DFT results

Task: estimate the MACE-MPA-0 (machine-learned potential) result for LiTiPtGa (F-43m).
Answer: softest optical mode frequency at q = 0 (negative if unstable) 164.9 cm-1